Task: estimate the DFT (r2SCAN) result for ordered InGa0.5Al0.5S3 (C2/c).
Answer: calculated energy gap 1.74 eV